We ran r2SCAN+rVV10 on black P (space group Cmce) (for T = 600 K) and found that its cubic anharmonicity of the forces at classical thermal amplitudes as a percentage of the harmonic term is 20, its percentage contribution of four-phonon processes to the scattering of heat-carrying phonons is 18 and its coherences' conductivity κ_C as a percentage of total lattice thermal conductivity is 0.00.